## cubic YCu₆O₈Br (Fm-3m)
DFT (r2SCAN) results
mean Bader charge (Y): 2.27 e
mean Bader charge (Cu): 1.20 e
mean Bader charge (Br): -0.70 e
mean Bader charge (O): -1.10 e

## orthorhombic Ni₈AlAs₂ (Immm)
DFT (r2SCAN) results
mean Bader charge (Ni): -0.20 e
mean Bader charge (Al): 2.03 e
mean Bader charge (As): -0.21 e